At the r2SCAN with spin–orbit coupling level, electrons in AgMg2GaSe4 (I-42m) shows a maximum power factor divided by relaxation time at room temperature of 1.7 ×10¹⁰ W/(m K² s), a maximum power factor divided by relaxation time at 600 K of 4.6 ×10¹⁰ W/(m K² s) and a maximum power factor divided by relaxation time at 900 K of 8.2 ×10¹⁰ W/(m K² s). According to HSE06 with spin–orbit coupling, valence-band holes in wurtzite CdO has a maximum power factor divided by relaxation time at room temperature of 11 ×10¹⁰ W/(m K² s), a maximum power factor divided by relaxation time at 600 K of 32 ×10¹⁰ W/(m K² s) and a maximum power factor divided by relaxation time at 900 K of 55 ×10¹⁰ W/(m K² s).